With r2SCAN, we obtain for BiGaO3 (space group P4mm) a net spin moment of 0.00 μB per atom.
Calculations on Fe8Co2Ge (space group C2/m) with r2SCAN yield a net spin moment of 2.21 μB per atom.
With r2SCAN+U, we obtain for Y2CoGeO6 (space group P21/c, monoclinic) a net spin moment of 0.00 μB per atom.
With r2SCAN+U, we obtain for LiMo2O4 (space group C2/c) a net spin moment of 0.00 μB per atom.
Calculations on ordered Na0.5Li0.5TiHF6 (space group P1, triclinic) with r2SCAN0 yield a net spin moment of 0.00 μB per atom.
Calculations on Cu3Mo2O9 (space group P-1, triclinic) with r2SCAN yield a net spin moment of 0.00 μB per atom.
Calculations on BaMo(AsO4)2 (space group P-3, trigonal) with r2SCAN+U yield a net spin moment of 0.00 μB per atom.
Calculations on cubic Laves phase NbCo2 with optB86b-vdW yield a net spin moment of 0.00 μB per atom.
Calculations on BaMo2O7 (barium dimolybdate) (space group Cc, monoclinic) with r2SCAN yield a net spin moment of 0.00 μB per atom.
With r2SCAN+U, we obtain for FeCr(PO4)2 (space group R3, rhombohedral) a net spin moment of 0.06 μB per atom.
With r2SCAN+rVV10, we obtain for AuTaSe (space group Pnma) a net spin moment of 0.00 μB per atom.
Calculations on MgMnCu2N (space group P4/mmm, tetragonal) with PBEsol (remark: not the ground state) yield a net spin moment of 0.49 μB per atom.